[optB86b-vdW] Rb₄Ge(P₂Se₆)₂ [No. 29]: conventional cell volume (84 atoms) = 2485 Å³
[DFT (PBEsol)] ordered CdSe₀.₅Te₀.₅ [No. 122]: conventional cell volume = 496.0 Å³, number of atoms in the cell = 16, volume per atom = 31.00 Å³
[r2SCAN meta-GGA] CaScPt₂Ga [No. 119]: conventional cell volume (Z = 2) = 202.5 Å³
[r2SCAN meta-GGA] CuZn32Se32 [R3m]: conventional cell volume (hexagonal axes, Z = 3) = 4430 Å³, volume per atom = 22.72 Å³
[r2SCAN+U] Mn₉O₈Cl₂ [No. 115]: conventional cell volume = 286.3 Å³, number of formula units Z = 1
[SevenNet-l3i5 (machine-learned potential)] LN-type zinc metatitanate: conventional cell volume (hexagonal axes, Z = 6) = 319.1 Å³
[r2SCAN meta-GGA] TbIrPb [No. 189]: conventional cell volume (Z = 3) = 198.2 Å³
[r2SCAN+rVV10] K4GaF5 [P1]: conventional cell volume = 180.9 Å³, number of atoms in the cell = 10, volume per atom = 18.09 Å³
[r2SCAN meta-GGA] elpasolite Cs₂NaYBr₆: conventional cell volume (40 atoms) = 1454 Å³, volume per atom = 36.36 Å³
[r2SCAN meta-GGA] dichromium nitride [No. 162]: conventional cell volume = 92.43 Å³, number of atoms in the cell = 9
[MACE-MPA-0 (machine-learned potential)] Ca₃BAsO₃ [No. 194]: conventional cell volume = 269.5 Å³, number of atoms in the cell = 16
[PET-MAD-S 1.6 (machine-learned potential)] AgZnP [F-43m]: conventional cell volume = 210.2 Å³, number of atoms in the cell = 12
[DFT (PBEsol)] Ni8CO [P4/mmm]: conventional cell volume (Z = 1) = 101.0 Å³
[r2SCAN+rVV10] P₂O₂Te [No. 64]: conventional cell volume = 781.2 Å³, number of formula units Z = 8
[r2SCAN meta-GGA] Ba₂Y₅Mg₆ [No. 139]: conventional cell volume = 830.2 Å³, number of atoms in the cell = 26
[DFT (PBEsol)] PtPdNiGa [No. 47]: conventional cell volume = 53.63 Å³, number of atoms in the cell = 4
[HSE06 hybrid DFT] K3H2F [Immm]: conventional cell volume (12 atoms) = 256.6 Å³
[r2SCAN meta-GGA] CoRh5Al4 [P4/mmm]: conventional cell volume = 131.3 Å³, number of atoms in the cell = 10, volume per atom = 13.13 Å³
[r2SCAN+U] Sr₂Ti₃O₈ [No. 65]: conventional cell volume = 304.5 Å³, number of formula units Z = 2, volume per atom = 11.71 Å³
[r2SCAN meta-GGA] Li₃C₂I [No. 160]: conventional cell volume (hexagonal axes, Z = 3) = 341.8 Å³
[HSE06 hybrid DFT] GaAl5SbAs5 [P3m1]: conventional cell volume (Z = 1) = 287.4 Å³
[r2SCAN meta-GGA] potassium dichloroiodate [No. 194]: conventional cell volume (Z = 2) = 332.6 Å³, volume per atom = 41.58 Å³
[r2SCAN meta-GGA] NaBi₂TaO₆ [No. 146]: conventional cell volume (hexagonal axes, Z = 3) = 429.7 Å³, volume per atom = 14.32 Å³
[rVV10] CuSnBi [R-3m]: conventional cell volume (hexagonal axes) = 462.1 Å³, number of formula units Z = 6
[r2SCAN meta-GGA] La₄Rh₂Au₅ [No. 10]: conventional cell volume (Z = 1) = 267.1 Å³, volume per atom = 24.28 Å³
[PET-MAD-S 1.6 (machine-learned potential)] HfZr3C2N2 [C2]: conventional cell volume = 199.7 Å³, number of formula units Z = 2
[MACE-MPA-0 (machine-learned potential)] CoIr₂Ni₅Si₈ [No. 6]: conventional cell volume = 202.8 Å³, number of atoms in the cell = 16, volume per atom = 12.68 Å³
[HSE06+D3] GeSbTe₃ [No. 12]: conventional cell volume = 617.8 Å³, number of atoms in the cell = 20
[MACE-MPA-0 (machine-learned potential)] Sn2Pb3Ge5 [C2]: conventional cell volume = 614.3 Å³, number of formula units Z = 2
[PBE+U] Sr₃MnPtO₆ [No. 167]: conventional cell volume (hexagonal axes) = 941.2 Å³, number of atoms in the cell = 66
[r2SCAN meta-GGA] Pb₂MgUO₆ [No. 14]: conventional cell volume = 282.2 Å³, number of atoms in the cell = 20, volume per atom = 14.11 Å³
[HSE06 hybrid DFT] metaboric acid [No. 31]: conventional cell volume = 52.64 Å³, number of formula units Z = 2, volume per atom = 6.580 Å³